| Crystal | Space group | Method | Energy separation between the two highest valence bands [eV] |
|---|---|---|---|
| triclinic C11H9F2NO2 | P-1 | r2SCAN+rVV10 | 0.18 |
| Mg(H2PO4)2·4H2O | P-1 | r2SCAN+rVV10 | 0.01 |
| tetragonal Ba3CaF8 | I4/mmm | DFT (r2SCAN) | 0.00 |
| monoclinic C2H6TeI2 (dimethyltellurium diiodide) | C2/c | r2SCAN+rVV10 | 0.23 |